NpS (Fm-3m), (001) surface, 8.1 Å film; DFT-r2SCAN; magnetic moment 2.10 μB per atom
Cu2CoB2O6 (P21/c); DFT-HSE06; largest sphere-integrated Co moment magnitude 2.63 μ_B; largest sphere-integrated Cu moment magnitude 0.75 μ_B; largest sphere-integrated O moment magnitude 0.24 μ_B
LaIn3Cu4O8 (R-3m); DFT-PBEsol (remark: doubtful: the cell and its end members may not have kept one structure); energy of mixing ΔE_mix (reference states: LaCuO2 and InCuO2, both in space group R-3m) 48.16 meV atom⁻¹
Cs2HfBr4Cl2 (C2/m); r2SCAN+rVV10; E_hull 18 meV atom⁻¹; crystal binding energy relative to isolated atoms 3.94 eV per atom; D_calc 4.68 g/cm³; spin-orbit-corrected formation energy per atom -2.068 eV per atom
Ba3SrMg4F16 (Cm); DFT-r2SCAN; bulk modulus B_0 65 GPa
Cs2AsNO6 (Pmm2); HLE16 (remark: doubtful); average electron effective mass 2.26 mₑ
glassy Ge8Si28Te64; r2SCAN+rVV10 (remark: a learned potential made the glass); material density 4.499 g/cm³; elastic modulus (E) 17.989 GPa; CN_avg 2.727; mean bond length 2.558 Å; per-atom formation energy 0.031 eV per atom
KRaAmWO6 (F-43m); DFT-r2SCAN; spontaneous magnetization 0.45 T
IrSiS (P21/c), sulfur vacancy (VS); r2SCAN with HSE06 band edges; number of unpaired electrons per defect of charge +2 0.00; number of unpaired electrons per defect of charge +1 1; number of unpaired electrons per defect of charge 0 0.00; number of unpaired electrons per defect of charge -2 0.00
Co3Al2Si (P4/mmm), spins ferromagnetic; mBEEF (remark: doubtful: it includes the strain energy of another functional's geometry); enthalpy of formation -0.66 eV per atom
YTiPt6 (P4/mmm); PBEsol+SOC; ħΩ_p 3.2 eV; square root of the mean-square Fermi velocity 0.37 ×10⁶ m/s; spin-summed density of states at the Fermi energy 0.45 per eV per atom; Eliashberg coupling constant λ 0.17; electron–phonon transport coupling constant λ_tr 0.18; phonon energy at which the cumulative transport electron-phonon coupling reaches half its total 14 meV
Er5Rh4Ge10 (P4/mbm); DFT-r2SCAN; atomic volume 18.7 Å3/atom
hcp Hf, neutral hafnium interstitial (Hf_i), 36-atom cell, from the pure elements; DFT-PBEsol (remark: doubtful: two programs disagree under PBEsol); ΔE_f 4.52 eV
Ag6HgIn (Amm2), (001) surface; DFT-r2SCAN; γ_surf 0.72 J m⁻²
Ni9Ga2Sb (P4/mmm); DFT-r2SCAN; enthalpy of formation -0.22 eV per atom
film of a-Hf0.9Al0.1O1.19N0.51 on 4H-SiC; r2SCAN with hybrid band edges (remark: a learned potential made the glass); valence band offset (VBO, barrier for holes) 0.991 eV
TiCu3Al2 (P4/mmm); PBEsol+SOC; magnetic moment 0.12 μB per atom
Hf3Al4C6 (R-3m), (0001) surface, ending in Al over C; DFT-r2SCAN; mean in-plane tensile surface stress 2.5 N/m
IrTe2 (C2/m); DFT-r2SCAN; modulus of elasticity in shear 53.1 GPa; elastic modulus (E) 134 GPa; Poisson ratio 0.27; D_calc 10.2 g/cm³; bulk modulus of elasticity 89.8 GPa; universal anisotropy 0.64 [observed: IrTe2 (P-3m1): density = 10.3 g/cm³ (X-ray density), bulk modulus = 132 GPa]
Ba7Ir(BO3)6 (R-3); DFT-HSE06; theoretical min. direct gap 1.87 eV
Y3IrO (Cmcm); DFT-r2SCAN; bulk modulus B_0 103 GPa
Li3TbDy2S6 (C2/m); DFT-r2SCAN; atomic volume 20.4 Å3/atom
LaAuAl3 (I4mm); DFT-r2SCAN; D_calc 6.64 g/cm³; formation energy with respect to competing phases -49 meV atom⁻¹; crystal binding energy relative to isolated atoms 4.35 eV per atom; density of states at the Fermi energy 0.24 per eV per atom
a-SiO2 with a Ni3Sb metal gate; r2SCAN with HSE06 band edges (remark: a learned potential made the glass; doubtful); p-type Schottky barrier 4.921 eV